{"formula": "cubic double perovskite Sr₂MgTeO₆", "sg": "Fm3̄m, no. 225", "xc": "DFT-r2SCAN", "mean atomic volume [Å^3/atom]": 12}
{"formula": "La₃Nb₀.₅Sb₀.₅O₇", "sg": "Cmcm, no. 63", "case": "randomly mixed alloy", "xc": "DFT-HSE06", "remark": "The cell didn't keep the structure that is given, since the atoms of one kind of site moved 0.12 Å together, so its values are those of a distorted form", "calculated band gap including spin-orbit coupling [eV]": 4.59}
{"formula": "cubic K₂PaOsO₆", "sg": "Fm3̄m, no. 225", "xc": "DFT-r2SCAN", "mean atomic volume [Å^3/atom]": 14}
{"formula": "orthorhombic ScNbO₄", "sg": "Cmc2₁, no. 36", "xc": "DFT-PBEsol", "lowest zone-centre optic mode frequency (negative when imaginary) [cm⁻¹]": 15.97}
{"formula": "C8H6P2O2Te4", "sg": "P-1", "case": "at 1.5 GPa", "xc": "optB86b-vdW", "DOS within ~0.4 eV of E_F [states/eV per atom]": 0.109}
{"formula": "rhombohedral PaHBrCl", "sg": "R3m, no. 160", "xc": "r2SCAN+rVV10", "shortest Pa–H distance [Å]": 2.21, "shortest Pa–Cl distance [Å]": 2.89, "shortest H–Br distance [Å]": 3.00}
{"formula": "orthorhombic Ba₄Y₂Cu₅FeO₁₄", "sg": "Cmmm, no. 65", "xc": "r2SCAN+U", "C44 [GPa]": 45.2, "C55 [GPa]": 96.3, "C66 [GPa]": 58.8}
{"formula": "orthorhombic Rb₂Pt(CN)₄", "sg": "Imma, no. 74", "case": "H in an interstitial position (Hᵢ)", "xc": "r2SCAN with HSE06 band edges", "charge-state transition level (+/0) referenced to the VBM [eV]": 2.14, "charge-state transition level (+/0) under the CBM [eV]": 1.35, "charge-state transition level (0/-) referenced to the VBM [eV]": 2.97, "charge-state transition level (0/-) under the CBM [eV]": 0.51}
{"formula": "rhombohedral Ag₃Bi₃ZrSe₈", "sg": "R3̄m, no. 166", "xc": "r2SCAN+rVV10 shifted to the HSE06 gap", "calculated energy difference ΔE (absorption onset minus band gap) [eV]": 0.71, "direct absorption onset at α = 10 μm⁻¹ [eV]": 1.83, "absorption coefficient at 589 nm from direct transitions [per μm]": 30, "ideal PCE at 0.5 μm absorber thickness (direct transitions only) [%]": 14.3}
{"formula": "Ti4W2Al3C3", "sg": "C2/c", "xc": "DFT-r2SCAN", "C 2p orbital occupancy per atom": 3.3, "C 2p-band center vs. E_F (occupied states) [eV]": -4.59}
{"formula": "monoclinic Mg₆Ga₃SiGe₂", "sg": "C2, no. 5", "xc": "DFT-r2SCAN", "mean atomic volume [Å^3/atom]": 20}
{"formula": "orthorhombic RbNa₂BO₃", "sg": "Pmmn, no. 59", "case": "Pr incorporated on the Na sublattice (Pr_{Na})", "xc": "r2SCAN with HSE06 band edges", "remark": "further charges may be stable", "non-4f unpaired-electron count for net charge +2": 0.00, "non-4f unpaired-electron count for net charge +1": 1}